Computed values

Compound  Symmetry  System  Theory  Remark  Result
InAs/Ga0.5Al0.5Sb heterojunction, strained to GaSb (001)  -  -  HSE06 + spin-orbit coupling  -  electron barrier from the first layer into the second 1.29 eV; hole barrier from the first layer into the second -0.373 eV; computed first layer's gap 0.263 eV; computed second layer's gap 1.18 eV
trigonal RhIrBaO6  P312, no. 149  2 GPa  LAK  doubtful: the average over energy may be far from the value at the Fermi level itself, and can even change the other way  density of states within about 0.2 eV of the Fermi level 0.375 states/eV per atom
Be3ZnSeTe3  R3m  -  DD-RSH-CAM  -  computed smallest direct gap 2.872 eV
Ca2Mo3O8  P-1  -  r2SCAN+U  -  density 4.72 g/cm³; energy above competing phases 46 meV/atom
monoclinic Er2SiO5  P2_1/c, no. 14  temp. 600 K  DFT-r2SCAN  -  frequency below which heat is carried (50%) 57 cm-1; frequency below which heat is carried (90%) 378 cm-1
Na3GaI4  I4/mmm  (100) surface, 9.6 Å film  HSE12  -  computed band gap 3.38 eV
cubic ordered GaAs0.75P0.25  P-43m, no. 215  substitutional vanadium on the Ga site  r2SCAN with HSE06 band edges  -  emission width at 300 K (hole capture at charge -1) 0.22 eV
tetragonal ordered W0.5Mo0.5Ge2  P4/mmm, no. 123  (110)-oriented surface, 11.7-Å-thick slab  r2SCAN+SOC  -  density of states within about 0.2 eV of the Fermi level 0.568 states/eV per atom
tetragonal SnZr4In3Te4  P-42m, no. 111  -  DFT-r2SCAN  -  magnetic moment 0.00 μB per atom
ScHf4Rh5  P4/mmm  (110) surface, 9.2 Å film  DFT (LDA)  doubtful: it includes the strain energy of another functional's geometry  surface energy 1.96 J/m²
orthorhombic SnRb2O2  P2_12_12_1, no. 19  -  DFT-r2SCAN  -  electrons per atom (filled shells, Rb 4p) 6.0; band centre from the valence band top (filled shells, Rb 4p) -11.05 eV; electrons per atom (filled shells, Sn 5s) 1.3; band centre from the valence band top (filled shells, Sn 5s) -4.91 eV; electrons per atom (filled shells, Sn 5p) 1.5; band centre from the valence band top (filled shells, Sn 5p) -2.39 eV
Sr3In8Al3  Immm  -  DFT-r2SCAN  -  interband ε2 (3 eV) 12; interband ε2 (5 eV) 3.2